{"compound": "Co5PbGe", "space_group": "#123", "method": "PBEsol", "elastic constant C13 [GPa]": 169.0, "elastic constant C33 [GPa]": 191.5, "elastic constant C44 [GPa]": 44.44, "largest spin moment on one atom [μB]": 1.405, "Poisson's ratio (Hill average)": 0.409, "longitudinal speed of sound in a polycrystal [km/s]": 4.622}
{"compound": "Cu2TeS3", "space_group": "Cc", "method": "r²SCAN shifted to the HSE06 gap", "refractive index at long wavelengths": 3.20, "electronic permittivity": 10.3, "refractive index at 589 nm": 4.20, "birefringence at long wavelengths": 0.328, "birefringence at 589 nm": 0.647, "onset of direct absorption at 1 per μm [eV]": 1.92}
{"compound": "Au3Cu2", "space_group": "#12", "method": "rev-vdW-DF2", "remark": "doubtful: it includes the strain energy of another functional's geometry", "energy of formation [eV/atom]": -0.03}
{"compound": "Mo3Cr", "space_group": "Fm-3m", "method": "r2SCAN", "states at the Fermi level [per eV per atom]": 0.48}
{"compound": "Ba4ZrSe6", "space_group": "R-3c", "system": "at 600 K", "method": "r²SCAN+rVV10", "lattice thermal conductivity within one 100 nm grain (a) [W/(m K)]": 0.58, "lattice thermal conductivity within one 100 nm grain (b) [W/(m K)]": 0.58, "lattice thermal conductivity within one 100 nm grain (c) [W/(m K)]": 0.75}
{"compound": "TaV2Ge6", "space_group": "C222", "method": "r2SCAN", "elastic constant (C11) [GPa]": 282, "elastic constant (C12) [GPa]": 61.3, "elastic constant (C13) [GPa]": 77.7, "elastic constant (C22) [GPa]": 290, "elastic constant (C23) [GPa]": 75.5, "elastic constant (C33) [GPa]": 357}
{"compound": "Pu(SO4)(TeO3)", "space_group": "#14", "method": "r²SCAN+rVV10", "elastic constant (C11) [GPa]": 76.0, "elastic constant (C12) [GPa]": 21.8, "elastic constant (C13) [GPa]": 46.4, "elastic constant (C22) [GPa]": 139, "elastic constant (C23) [GPa]": 35.8, "elastic constant (C33) [GPa]": 159}
{"compound": "Mg2RhAl3", "space_group": "#194", "method": "r²SCAN+SOC", "energy of formation [eV/atom]": -0.47}
{"compound": "Li3LaNp2S6", "space_group": "#12", "method": "r2SCAN", "electron mass (along b) [m_e]": 0.50, "electron mass (at 10° from [101]) [m_e]": 0.57, "electron mass (at 14° from [10−1]) [m_e]": 0.69}
{"compound": "ThGeSe", "space_group": "#139", "system": "electron carriers", "method": "r²SCAN + SOC", "remark": "The undoped crystal's own electrons and holes change the coefficient by 10 μV/K or more up to 10²¹ per cm³ at 300 K, up to 10²¹ at 600 K and up to 10²¹ at 900 K, and the second set's often at heavier doping and lower temperature too. Those values, of which some even have their sign reversed, hang on the overlap, and on giving electrons and holes the same relaxation time. r2SCAN can close a real gap", "highest power factor over relaxation time (300 K) [×10¹⁰ W/(m K² s)]": 51, "highest power factor over relaxation time (600 K) [×10¹⁰ W/(m K² s)]": 44}
{"compound": "Pd7PbAs2", "space_group": "#139", "method": "r²SCAN-L", "reflectance at 589 nm [%]": 57.69, "refractive index at 589 nm": 2.422, "extinction coefficient at 589 nm": 3.345, "refractive index at 193 nm": 1.544, "extinction coefficient at 193 nm": 1.660}
{"compound": "Y2Ni", "space_group": "Pnma", "method": "r2SCAN", "interband ε2 (0.5 eV)": 59, "interband ε2 (0.75 eV)": 33, "interband ε2 (1 eV)": 19, "interband ε2 (1.25 eV)": 17, "interband ε2 (1.5 eV)": 19, "interband ε2 (2 eV)": 19}